Calculated properties

DFT (r2SCAN) run on Ir₅GaAl₄ intermetallic (P4/mmm) finished: energy above hull = 5 meV/atom, cohesive energy = 6.20 eV/atom, states at Fermi level = 0.21 per eV per atom, unenhanced Sommerfeld coefficient = 4.8 mJ/(mol K²), density = 14.02 g/cm³, formation energy with spin-orbit coupling = -0.885 eV/atom
DFT (r2SCAN) run on CrFe5 (C2/m) finished: energy above hull = 51 meV/atom, cohesive energy = 4.42 eV/atom, states at Fermi level = 0.55 per eV per atom, unenhanced Sommerfeld coefficient = 7.68 mJ/(mol K²), density = 7.74 g/cm³
DFT (r2SCAN) run on Ti12Nb6Ir (R-3) finished: energy above hull = 107 meV/atom, cohesive energy = 5.39 eV/atom, states at Fermi level = 0.78 per eV per atom, unenhanced Sommerfeld coefficient = 34.8 mJ/(mol K²), density = 6.58 g/cm³, formation energy with spin-orbit coupling = -0.023 eV/atom
DFT (r2SCAN) run on Mg₅In₄ intermetallic (P6₃/mcm) finished: energy above hull = 53 meV/atom, cohesive energy = 2.10 eV/atom, states at Fermi level = 0.37 per eV per atom, unenhanced Sommerfeld coefficient = 7.83 mJ/(mol K²), density = 4.63 g/cm³
DFT (r2SCAN) run on Sc₄CuAu₂Zn intermetallic (R3̄m) finished: energy above hull = 10 meV/atom, cohesive energy = 4.14 eV/atom, states at Fermi level = 0.60 per eV per atom, unenhanced Sommerfeld coefficient = 11.36 mJ/(mol K²), density = 7.85 g/cm³, formation energy with spin-orbit coupling = -0.629 eV/atom
DFT (r2SCAN) run on Sc₂CoNiGa₁₀ intermetallic (P4/mmm) finished: energy above hull = 0.0 meV/atom, cohesive energy = 3.73 eV/atom, states at Fermi level = 0.25 per eV per atom, unenhanced Sommerfeld coefficient = 8.3 mJ/(mol K²), density = 6.78 g/cm³
DFT (r2SCAN) run on Ce₂PuN₂Se₂ (C2/m) finished: energy above hull = 0.0 meV/atom, cohesive energy = 5.64 eV/atom, states at Fermi level = 0.40 per eV per atom, unenhanced Sommerfeld coefficient = 6.65 mJ/(mol K²), density = 7.76 g/cm³
DFT (r2SCAN) run on LaMgCu intermetallic (Pmma) finished: energy above hull = 17 meV/atom, cohesive energy = 3.33 eV/atom, states at Fermi level = 0.90 per eV per atom, unenhanced Sommerfeld coefficient = 6.39 mJ/(mol K²), density = 5.19 g/cm³
DFT (r2SCAN) run on B2 AgCd finished: energy above hull = 0.0 meV/atom, cohesive energy = 2.03 eV/atom, states at Fermi level = 0.25 per eV per atom, unenhanced Sommerfeld coefficient = 1.18 mJ/(mol K²), density = 9.78 g/cm³
DFT (r2SCAN) run on Y₂Rh₄Ga₃Al intermetallic (P4̄m2) finished: energy above hull = 61 meV/atom, cohesive energy = 5.11 eV/atom, states at Fermi level = 0.46 per eV per atom, unenhanced Sommerfeld coefficient = 10.9 mJ/(mol K²), density = 7.74 g/cm³
DFT (r2SCAN) run on HfRuSn (P-62m) finished: energy above hull = 35 meV/atom, cohesive energy = 5.86 eV/atom, states at Fermi level = 0.30 per eV per atom, unenhanced Sommerfeld coefficient = 2.13 mJ/(mol K²), density = 11.98 g/cm³, formation energy with spin-orbit coupling = -0.554 eV/atom
DFT (r2SCAN) run on V₃Rh₂Pt intermetallic (Imma) finished: energy above hull = 26 meV/atom, cohesive energy = 5.59 eV/atom, states at Fermi level = 0.79 per eV per atom, unenhanced Sommerfeld coefficient = 11.16 mJ/(mol K²), density = 11.17 g/cm³, formation energy with spin-orbit coupling = -0.494 eV/atom